Simulation summary

Formula; Symmetry; Case; Functional; Remark; Result
cubic Ta₄C₃O; #221; -; LDA; doubtful: it includes the strain energy of another functional's geometry; enthalpy of formation -0.86 eV atom⁻¹
amorphous Co77B18Ta5; -; -; r2SCAN; a learned potential made the glass; "constant-volume specific heat (harmonic approximation, 500 K) 0.419 J/(g K); constant-volume specific heat (harmonic approximation, 600 K) 0.426 J/(g K)"
trigonal AuInSb (gold indium antimonide); #156; (112̄0) surface plane, 10.1-Å-thick slab; r2SCAN; -; electron work function 4.54 eV
tetragonal AgCuHgSiTe₄; #82; -; r2SCAN; -; volume 29.7 Å3/atom
NbS2; P63/mmc; -2% uniaxial strain along [11-20]; r2SCAN+D3(BJ); -; "density of states N(E) averaged over approximately EF ± 0.4 eV 0.562 states/eV per atom; strain energy Es 3.862 meV per atom; uniaxial tensile stress (negative in compression) -3.472 GPa"
C17H17NO; P21; -; r2SCAN+rVV10; -; "number of 2p electrons per carbon atom in filled states 2.8; occupied C 2p band centre relative to the VBM -4.67 eV; number of 1s electrons per hydrogen atom in filled states 0.7; occupied H 1s band centre relative to the VBM -5.54 eV; number of 2p electrons per oxygen atom in filled states 4.7; occupied O 2p band centre relative to the VBM -2.83 eV"
tetragonal BaAu₂P (barium gold phosphide); #119; -; r2SCAN+rVV10; -; "lightness (L*) 65; CIELAB a* -3; colour coordinate b* -15; C* (CIELAB color) 15"
Sr2RhPt3Si4; P-4m2; -; r2SCAN; -; "elastic tensor component C11 193 GPa; elastic tensor component C12 75.0 GPa; elastic tensor component C13 100 GPa; elastic tensor component C33 176 GPa; elastic tensor component C44 76.4 GPa; elastic tensor component C66 24.6 GPa"
monoclinic ZrO2; P21/c; C on O's site; PBE0; the host may rearrange around C_O(+4); E(4+/3+) - E_VBM 2.96 eV
Rb2TlCeCl6; P21/c; -; r2SCAN+U; -; "energy above the convex hull 27 meV per atom; theoretical density 3.45 g cm⁻³"
trigonal LiCaRuF₆ (lithium calcium ruthenium fluoride); #163; -; HSE06; -; calculated energy band gap 2.81 eV
hexagonal RhZn₁₅ intermetallic; #187; -; r2SCAN; -; "Re εr at 633 nm wavelength -8.1; imaginary dielectric function ε2(633 nm) 31"
InGaZnO4; P2/m; vacancy of O next to interstitial H, an ordered alloy; HSE06; shallow levels aren't counted; minimum stable charge 1 e
tetragonal Y₃LiCu₂ intermetallic; #123; -; PBEsol; -; enthalpy of formation -0.11 eV atom⁻¹
double perovskite Sr₂NiUO₆ (001); -; top layer 2 O, then NiU, from the bulk band edges; r2SCAN+U; -; valence band maximum below the vacuum level 4.41 eV
La2PdPtO6; C2/m; -; r2SCAN; -; "electron DOS effective mass 1.4 m₀; conduction-band effective DOS at room temperature 4.2e+19 cm⁻³; energy difference between the first and second conduction bands 1.49 eV; mh* 1.7 m₀; effective hole mass for density of states calculations 1.7 m₀; effective density of states in the valence band at room temperature 5.5e+19 cm⁻³"
low quartz (silicon(IV) oxide); -; Zr-K pair (Zr_Si–Kᵢ); r2SCAN; -; metastable E(+/0) - E_VBM 5.64 eV
amorphous silicon aluminum oxynitride (Si₀.₉₅Al₀.₀₅O₀.₂₀₈N₁.₁₇₈); -; -; r2SCAN with HSE06's shift; a learned potential made the glass; "calculated Tauc band gap 4.477 eV; refractive index at a wavelength of 633 nm 1.963"
Cmcm ScSi(010) on I-42d CuAlSe2(110); -; -; r2SCAN+rVV10; this method failed a lab check: work of separation; interface separation energy 1.37 J/m^2
tetragonal NiPtAu₂ intermetallic; #99; -; r2SCAN; -; calculated energy gap including spin-orbit interaction 0.00 eV
Hg3Cd4Te6I2; P3m1; -; r2SCAN+rVV10; -; magnetic moment 0.00 μB per atom
In2AlPAs2; P3m1; -; PBEsol; -; electron effective mass m* 0.04 m₀
chalcopyrite silver gallium disulfide; #122; -; PET-OMat-S (machine-learned potential); -; frequency of the lowest Γ-point optical mode (negative values denote imaginary frequencies) 36.49 1/cm
hexagonal Ti₁₂MnAl₃ intermetallic; #187; double counting: fixed, bands: pbesol, kelvin: 600; PBEsol+DMFT at 600 K with a fixed double counting; -; minimum of the magnetic-ion character at the VBM and at the CBM (DMFT, 0 if gapless or if the gap is set by a wide band) 0.00 %
LaCr2Si2; I4/mmm; +0.8% uniaxial strain along [110]; PBEsol; -; magnetic moment 0.00 μB per atom
monoclinic Ba₇Sr₅Mo₄N₁₆ (barium strontium molybdenum nitride); #4; Ru-on-Mo substitution (Ru_Mo); r2SCAN, against HSE06's band edges; -; "depth of the donor charge transition level from the CBM 1.30 eV; acceptor transition level relative to the valence band maximum 2.72 eV; deepest defect energy level (above the VBM or below the CBM, whichever is closer) 1.30 eV"
orthorhombic Eu₂AgSi₃ (europium silver silicide); #70; -; r2SCAN; -; "imaginary part of the interband dielectric function at 3 eV 12; imaginary part of the interband dielectric function at 5 eV 8.5"
Ru2AlSn; Fm-3m; -; r2SCAN; -; N(EF) including spin-orbit coupling 0.32 per eV per atom
La2MgZnTe5; Cmc21; interstitial H; r2SCAN+rVV10 with HSE06 band edges; -; "zero-phonon line energy E_ZPL for capture of a hole by the defect with charge 0 0.83 eV; E_rel (h⁺ capture at q = 0) 0.63 eV"
triclinic La₂MnN₃ (lanthanum manganese nitride); #1; -; r2SCAN; -; magnetic moment 0.25 μB per atom
triclinic FeP₃ (iron phosphide); #2; -; r2SCAN + SOC; -; "spin splitting of the valence band 0.00 meV; k-linear spin-splitting coefficient of the valence band 0.00 eV Å; magnitude of the conduction-band spin splitting 0.00 meV; spin-splitting strength α in the conduction band 0.00 eV Å"
rhombohedral Cs₂Cu₄Te₃S₁₂; #146; -; r2SCAN+rVV10; -; volume 29.1 Å3/atom